DFT results

[DFT (r2SCAN)] Sc2O (scandium oxide) [Fddd, No. 70]: unit cell volume = 372.2 Å³, number of formula units Z = 8
[DFT-PBEsol] HfZrTi2O8 (hafnium zirconium titanium oxide) [I-4m2, No. 119]: volume of the unit cell = 289.3 Å³, number of formula units Z = 2
[DFT (r2SCAN)] TiTaNb2Ge2 [P4mm]: volume of the unit cell (Z = 1) = 102.0 Å³, volume per atom = 17.00 Å³
[BLYP] LiO [P42/mnm]: unit-cell volume = 81.81 Å³, number of atoms in the cell = 8
[hybrid DFT (HSE06)] intermetallic Hf3Nb3Au2 [R32, No. 155]: cell volume V (hexagonal axes, 24 atoms) = 453.0 Å³, volume per atom = 18.87 Å³
[DFT (r2SCAN)] GaSc2Sr2BaLiAs2O5 [I-4m2, No. 119]: volume of the conventional unit cell (28 atoms) = 469.6 Å³
[rSCAN] AlGaP2 [P-4m2]: cell volume = 82.07 Å³, number of formula units Z = 1
[DFT (r2SCAN)] intermetallic SrCaPdGa [Amm2, No. 38]: conventional cell volume (Z = 2) = 221.4 Å³
[HSE06+D3] TaCu3Te2Se2 [P3m1, No. 156]: volume of the unit cell (Z = 1) = 158.6 Å³
[hybrid DFT (HSE06)] SnCdCu2SeSTe2 [Cm, No. 8]: unit-cell volume (Z = 2) = 426.8 Å³
[hybrid DFT (HSE06)] Zn10PdO12 (zinc palladium oxide) [C2/m, No. 12]: cell volume V (46 atoms) = 469.7 Å³
[GFN1-xTB (tight binding)] Pt [Fm-3m]: conventional cell volume (4 atoms) = 69.13 Å³